Computed values

According to HSE06, Rb2K2CdAs2 (R-3m, No. 166) has a calculated electronic band gap of 1.2 eV.
According to r2SCAN shifted to the HSE06 gap, PbCrSeO6 (C2, No. 5) has a calculated E_onset − E_g of 0.06 eV, a photon energy at which the direct absorption coefficient reaches 10 μm⁻¹ of 2.05 eV, a direct contribution to the absorption coefficient at 589 nm of 13 per μm and a photovoltaic efficiency limit of a 0.5 μm film from direct optical transitions of 20.6 %.